First-principles data

Calculations on MoHfCN (R3m, No. 160) with PBE yield a volume of the conventional unit cell (hexagonal axes, Z = 3) of 134.3 Å³.

With PBEsol, we obtain for 1H-AlCaSi a volume of the unit cell of 65.26 Å³ and a number of formula units Z of 1.

With r²SCAN, we obtain for Al2In3Sc2N7 (I4mm, No. 107) a unit cell volume of 315.1 Å³ and a number of atoms in the cell of 28.

Calculations on PtPb2O2F2 (I4/mmm, No. 139) with r²SCAN yield a volume of the unit cell of 221.3 Å³ and a number of formula units Z of 2.

With PBEsol, we obtain for TiNbHf2N4 (Pmm2, No. 25) a cell volume of 85.73 Å³ and a number of atoms in the cell of 8.

Calculations on CH7N7O4 (Pc, No. 7) with rVV10 yield a unit-cell volume of 343.9 Å³ and a number of atoms in the cell of 38.

Calculations on TiNbLaKO6 (F-43m, No. 216) with MACE-MPA-0 (machine-learned potential) yield a cell volume (Z = 4) of 511.3 Å³.

Calculations on Al4CuAgNi (Pm, No. 6) with HSE06 yield a volume of the unit cell (Z = 2) of 202.5 Å³ and a volume per atom of 14.46 Å³.

Calculations on La2PS (R-3m, No. 166) with r²SCAN+rVV10 yield a volume of the conventional unit cell (hexagonal axes, Z = 3) of 317.5 Å³.

With r²SCANh, we obtain for tetragonal spinel Cr2CuO4 a cell volume V of 279.7 Å³ and a number of formula units Z of 4.

Calculations on Cr2Mn2Mg3Se7 (Immm, No. 71) with r²SCAN+rVV10 yield a unit cell volume (28 atoms) of 551.3 Å³.

Calculations on TiCsBO4 (F-43m, No. 216) with HSE06 yield a cell volume V of 436.2 Å³ and a number of formula units Z of 4.

With MACE-MPA-0+D3(BJ) (machine-learned potential), we obtain for In2CuAuO4 (C2/m, No. 12) a unit cell volume (16 atoms) of 233.5 Å³.

With SevenNet-0 (machine-learned potential), we obtain for Cu3SrSi2 (P6/mmm, No. 191) a unit-cell volume of 97.89 Å³ and a number of formula units Z of 1.

Calculations on ordered HgSe0.5Te0.5 (R3m, No. 160) with Stillinger-Weber (force field) yield a cell volume (hexagonal axes) of 370.1 Å³ and a number of atoms in the cell of 12.

Calculations on Zn3MgO4 (Amm2, No. 38) with MACE-MPA-0 (machine-learned potential) yield a unit cell volume of 206.8 Å³, a number of formula units Z of 2 and a volume per atom of 12.93 Å³.

With r²SCAN+rVV10, we obtain for BiTlF8 (P1, No. 1) a unit cell volume (20 atoms) of 342.4 Å³.

Calculations on MgGaInO4 (R3m, No. 160) with r²SCAN yield a cell volume (hexagonal axes, Z = 3) of 243.7 Å³.

Calculations on Tb2GaTe (Cmcm) with r²SCAN yield a unit cell volume of 426.2 Å³, a number of formula units Z of 4 and a volume per atom of 26.64 Å³.

Calculations on AlZn3Ag2 (R-3m, No. 166) with N12 yield a cell volume V (hexagonal axes) of 280.6 Å³, a number of formula units Z of 3 and a volume per atom of 15.59 Å³.

Calculations on BaNaP3O9 (P2_12_12_1, No. 19) with PBEsol yield a unit cell volume of 790.7 Å³, a number of atoms in the cell of 56 and a volume per atom of 14.12 Å³.

Calculations on Mg2SiGeO6 (Cm) with PBEsol yield a volume of the unit cell (20 atoms) of 209.6 Å³ and a volume per atom of 10.48 Å³.

With r²SCAN, we obtain for NbSb2O6 (Pbca, No. 61) a unit cell volume (Z = 4) of 494.6 Å³.

With r²SCAN, we obtain for SrMnNb2N4 (Cmcm) a cell volume of 385.3 Å³ and a number of atoms in the cell of 32.

With r²SCAN+rVV10, we obtain for PtSb2S4 (P2_1/m, No. 11) a volume of the unit cell (14 atoms) of 316.8 Å³ and a volume per atom of 22.63 Å³.

Calculations on RhEuGe (P2_13, No. 198) with PBE+U yield a unit cell volume of 286.4 Å³ and a number of atoms in the cell of 12.

With r²SCAN, we obtain for Ca2CuAl4Ge2 (I4/mmm) a conventional cell volume (18 atoms) of 349.7 Å³ and a volume per atom of 19.43 Å³.

Calculations on Hf2Ge3Te (Cmcm, No. 63) with r²SCAN+rVV10 yield a cell volume V (Z = 4) of 485.5 Å³ and a volume per atom of 20.23 Å³.

With r²SCAN, we obtain for Al2Ga9Y3 (Immm, No. 71) a conventional cell volume (Z = 2) of 525.0 Å³.

With MS2, we obtain for α-Fe2O3 (R-3c, No. 167) a unit cell volume (hexagonal axes, Z = 6) of 263.7 Å³ and a volume per atom of 8.790 Å³.

Calculations on Cs3FrBr4Cl4 (Amm2, No. 38) with PBEsol yield a unit cell volume (24 atoms) of 971.8 Å³.

With SevenNet-0 (machine-learned potential), we obtain for Bi2Sr2S7 (Imma, No. 74) a cell volume V of 1170 Å³, a number of formula units Z of 4 and a volume per atom of 26.58 Å³.